Calculations on PdBaO<sub>3</sub> (Pm-3m) with r2SCAN yield a unit cell volume (Z = 1) of 66.80 Å³.

With PET-OMAD-S (machine-learned potential), we obtain for Zn<sub>2</sub>SiSe<sub>4</sub> (I-42d) a unit cell volume (Z = 4) of 635.6 Å³.

Calculations on IrSnTe (P2<sub>1</sub>/c) with r2SCAN+rVV10 yield a unit cell volume of 270.0 Å³ and a number of atoms in the cell of 12.

Calculations on ThCr2Si2-type Ir<sub>2</sub>YSi<sub>2</sub> with SCAN yield a unit cell volume (10 atoms) of 160.1 Å³ and a volume per atom of 16.01 Å³.

Calculations on Ta5Pt (Cmmm) with PBEsol yield a unit cell volume of 205.2 Å³, a number of formula units Z of 2 and a volume per atom of 17.10 Å³.

With HISS, we obtain for GaZnZrHf (F222) a unit cell volume (16 atoms) of 292.0 Å³.

Calculations on Mg7TiNbO6N3 (P3m1) with r2SCAN yield a unit cell volume (Z = 1) of 172.1 Å³.

Calculations on TlIrNa<sub>2</sub> (Fm-3m) with r2SCAN yield a unit cell volume (Z = 4) of 320.8 Å³ and a volume per atom of 20.05 Å³.

With AM05, we obtain for Cr (Im-3m) a unit cell volume of 22.29 Å³ and a number of atoms in the cell of 2.

Calculations on Pt<sub>6</sub>Zr<sub>3</sub>Y<sub>2</sub>Sb<sub>6</sub> (Cm) with r2SCAN yield a unit cell volume (Z = 2) of 797.3 Å³.

Calculations on perovskite ScLaO<sub>3</sub> with r2SCAN+U yield a unit cell volume of 266.4 Å³ and a number of formula units Z of 4.

With r2SCAN+rVV10, we obtain for Na<sub>3</sub>Ge<sub>2</sub>Cl<sub>7</sub> (P1) a unit cell volume of 311.5 Å³ and a number of formula units Z of 1.